First-principles data

CoIn₃Sc₄ (P4/mmm, #123) | r2SCAN | reflectance (450 nm) 51 % | reflectance (550 nm) 49 % | reflectance (633 nm) 47 % | reflectance (650 nm) 48 %
La₃Si₂Zn₃ (Cmcm, #63) | r2SCAN | interband ε2 (3 eV) 11 | interband ε2 (5 eV) 8.5
Ga₃Ge₂O₁₄Pb₃Sb (P321, #150) | r2SCAN | elastic constant (C11) 141 GPa | elastic constant (C12) 70.7 GPa | elastic constant (C13) 70.9 GPa | elastic constant (C33) 180 GPa | elastic constant (C44) 43.8 GPa | elastic constant (C14) -5.6 GPa
C15 Laves phase CeIr₂ | PBE0 | volume 18.6 Å³ per atom